Computed values

tetragonal Sc2Mg2Ag (I4/mmm, #139) by r²SCAN → SC transition temperature (mu star = 0.10) 0.30 K, SC transition temperature (mu star = 0.16) 0.00 K
chalcopyrite zinc tin arsenide (100) (I-42d, #122) by r²SCAN+rVV10 → surface energy σ 0.84 J/m²
X2-scandium oxyorthosilicate (10-1) by r²SCAN → surface energy σ 1.01 J/m²
monoclinic NaN5 (sodium pentazolate) (C2/c, #15), gap: HSE06, wavelength: 589, thickness: 500 by r²SCAN+rVV10 with independent particles and HSE06's gap, at 589 nm → refractive index n at 589 nm (below the direct band gap) 1.57, refractive-index anisotropy Δn at 589 nm (when below the direct energy gap) 0.285
Co8N (Fm-3m) by r²SCAN → site magnetic moment (max.) 2.12 μ_B, magnetization 1.70 T, abs(P(EF)) 68 %, energy of the lowest non-ferromagnetic order relative to the ferromagnetic state 63 meV per magnetic atom
orthorhombic La2Pt8B (Amm2, #38) by r²SCAN → magnitude of CQ(B) 1.22 MHz, highest B NQR frequency 0.631 MHz
monoclinic MgN2I2 (C2/m, #12) by r²SCAN+rVV10 → electron band mass 0.62 m_e
rhombohedral Lu2C3N6 (R32, #155), +0.75% equibiaxial strain in (10-10) by GGA-PBEsol → energy relative to the unstrained structure 0.894 meV per atom, mean biaxial stress (tension positive) 1.285 GPa